First-principles data

formula; symmetry; theory; p-type doping limit above the VBM [eV]; n-type doping limit (E_CBM − E_F) [eV]
barium metasilicate (BaSiO₃); R3̄m, rhombohedral; r²SCAN with HSE06 band edges; 1.06; 1.51